According to r2SCAN, Sm3SnN (Pm-3m) has an average volume per atom of 23.7 Å^3/atom. At the r2SCAN level, Rb2AgEuF6 (P-1) shows an average volume per atom of 18.9 Å^3/atom. At the r2SCAN level, Cu6Zn3Si (P21/m) shows an average volume per atom of 12.2 Å^3/atom. According to r2SCAN, Zr3Fe4Ge2 (P-62m) has an average volume per atom of 16.1 Å^3/atom. At the r2SCAN level, monoclinic Ca-Au-Ga compound Ca2Au3Ga2 (C2/m) shows an average volume per atom of 20.9 Å^3/atom. At the r2SCAN level, Sc7B8O3 (P-3m1) shows an average volume per atom of 10.4 Å^3/atom. According to LDA, rhombohedral Bi3AsTe6 (R3m) has an average volume per atom of 31.5 Å^3/atom. According to r2SCAN+rVV10, tetragonal barium tin telluride BaSn2Te4 (I422) has an average volume per atom of 37.7 Å^3/atom.